{"formula": "Cd3Zn2STe4", "sg": "R3m", "xc": "Stillinger-Weber (force field)", "unit cell volume (hexagonal axes) [Å³]": 885.2, "number of formula units Z": 3, "volume per atom [Å³]": 29.51}
{"formula": "rhombohedral In₅AlSb₆ (indium aluminum antimonide)", "sg": "R3", "xc": "PBE0", "unit-cell volume (hexagonal axes) [Å³]": 1220, "number of formula units Z": 3}
{"formula": "orthorhombic ordered Hf₀.₅Ti₀.₅Tl₂Al₃", "sg": "Fmm2", "xc": "DFT-r2SCAN", "volume of the conventional unit cell (48 atoms) [Å³]": 992.6, "volume per atom [Å³]": 20.68}
{"formula": "tetragonal Ba₂Cd₄InSi₃ (barium cadmium indium silicide)", "sg": "P-4m2", "xc": "DFT-HSE06", "volume of the conventional unit cell (Z = 1) [Å³]": 253.2}